Computed values

- Gd3Al4CmO12 (Pm), 155Gd Mössbauer spectrum: r2SCAN site-averaged isomer shift δ_IS (rel. to SmPd3 source) 0.57 mm/s
- bilayer with WTe2 on top of WSi2N4: r2SCAN+rVV10 with HSE06 band edges conduction-band edge of WTe2 above that of WSi2N4 -0.567 eV
- hexagonal EuYSi4N7 (P6_3mc, no. 186): r2SCAN onset of opposite-spin states below the top of the valence band 2.44 eV, absolute difference between majority- and minority-spin CBM energies 0.12 eV
- monoclinic La2C2N4IBr (Pm, no. 6): PBEsol mean electronic dielectric constant ε_∞ 5.668, isotropically averaged refractive index n(λ → ∞) 2.381